First-principles data

We ran r²SCAN on ScVO8Se2 [P2_1/c, monoclinic] and found that its energy separation ΔE to the next valence band is 0.00 eV. When Zr2AtCl5 [Amm2] is calculated with r²SCAN+rVV10, the principal EFG component V_zz at the Zr site is -13.0 ×10²¹ V/m², the asymmetry parameter of the electric field gradient at Zr is 0.25, the Zr quadrupolar coupling constant C_Q (absolute value) is 55.3 MHz, the frequency of the uppermost Zr NQR line is 16.4 MHz, the principal EFG component V_zz at the At site is 44.2 ×10²¹ V/m² and the asymmetry parameter of the electric field gradient at At is 0.87. When Y6C3S2 [C2/m] is calculated with r²SCAN, the average Bader volume per Y atom is 17.0 Å³, the average Bader volume per C atom is 21.9 Å³ and the average Bader volume per S atom is 28.2 Å³. We ran r²SCAN on MnCaSrS3 [Pnma, orthorhombic] and found that its m*_h,∥c is 6.3 mₑ, its m_h* along a is 6.8 mₑ and its hole effective mass along b is 16 mₑ. When In2Pd9Mg [P4/mmm, tetragonal] is calculated with r²SCAN, the absorptive part of the interband relative permittivity at 3 eV is 9.4 and the absorptive part of the interband relative permittivity at 5 eV is 5.0. When potassium sulfamate (100) [Pbcm, orthorhombic] (outermost layer O, subsurface S, from the bulk band edges) is calculated with HSE06, the surface electron affinity (EA) is 1.89 eV. We ran HSE06 with spin–orbit coupling on electrons in AgRhGeS4 [Imma] and found that its Seebeck coefficient α for a doping density of 1e+18/cm³ at 900 K is -612 μV/K, its Seebeck coefficient α for a doping density of 1e+19/cm³ at 900 K is -416 μV/K, its Seebeck coefficient α for a doping density of 1e+20/cm³ at 900 K is -240 μV/K and its Seebeck coefficient α for a doping density of 1e+21/cm³ at 900 K is -125 μV/K. We ran r²SCAN on Ge2Si2C (100) [Imm2, orthorhombic] (slab thickness = 7.1 Å) (remark: doubtful: the cells may differ in a second way, such as a distortion that only some of them made, so their differences needn't come from the stated change) and found that its distance between the top and bottom atomic planes of the slab is 6.623 angstrom. When Ca3P [Pnma, orthorhombic] is calculated with r²SCAN+rVV10, the formation energy from the elements is -0.76 eV per atom. We ran r²SCAN+rVV10 on Ga2HgCsI8 [P-3, trigonal] and found that its magnitude of the Hg spin magnetic moment with spin-orbit coupling is 0.32 μB. We ran r²SCAN on Ca2Sb2O8 [P-1, triclinic] and found that its shear modulus G is 36.6 GPa, its Young's modulus is 98.0 GPa, its Poisson ratio is 0.34, its volumetric mass density is 4.40 g/cm^3, its bulk modulus −V(∂P/∂V) is 97.1 GPa and its A_U is 3.3. We ran r²SCAN on the (102) surface of Hg2MoO4 [P21/c] (remark: perhaps lowered by a distortion) and found that its surface energy γ is 0.22 J m⁻². We ran r²SCAN with spin–orbit coupling on ZrCoNi2 [P4/mmm] and found that its m_orb(Zr) for M ∥ c is -0.005 μB, its m_orb(Co) for M ∥ c is 0.036 μB, its m_orb(Ni) for M ∥ c is 0.014 μB, its orbital moment per Zr atom (M ∥ a) is -0.003 μB, its orbital moment per Co atom (M ∥ a) is 0.039 μB and its orbital moment per Ni atom (M ∥ a) is 0.010 μB. When Sn3CoTe [P2_1, monoclinic] is calculated with r²SCAN+rVV10, the shear modulus G is 33.0 GPa, the Young's modulus is 84.5 GPa, the Poisson ratio is 0.28, the volumetric mass density is 7.41 g/cm^3, the bulk modulus −V(∂P/∂V) is 64.1 GPa and the A_U is 0.47. When TmAgRbCl5 [C2/c, monoclinic] is calculated with r²SCAN+rVV10 (remark: 4f levels left out), the theoretical energy band gap is 3.89 eV. We ran PBEsol on W2CaSrO8 [I-4, tetragonal] and found that its bulk elastic modulus is 76 GPa.